Calculated properties

Calculations on orthorhombic CrAlS3 in No. 36 with r2SCAN+rVV10 yield a sliding energy barrier of 3.58 meV Å⁻².
With r2SCAN+rVV10, we obtain for 1T-stannic selenide in No. 164 a sliding energy barrier of 2.14 meV Å⁻² and an energy barrier for interlayer sliding at the more resistant gap if two exist of 2.14 meV Å⁻².
Calculations on Sr4O3 in R-3m with rev-vdW-DF2 yield a sliding energy barrier of 2.88 meV Å⁻² and an energy barrier for interlayer sliding at the more resistant gap if two exist of 2.88 meV Å⁻².
Calculations on trigonal TaSc6Te7I7 in No. 143 with r2SCAN+D4 yield a sliding energy barrier of 1.35 meV Å⁻² and an energy barrier for interlayer sliding at the more resistant gap if two exist of 1.35 meV Å⁻².